DFT results

ScPdAg [Cmcm] by r2SCAN meta-GGA => resistivity times mean free path along worst axis 22.5 ×10⁻¹⁶ Ω m²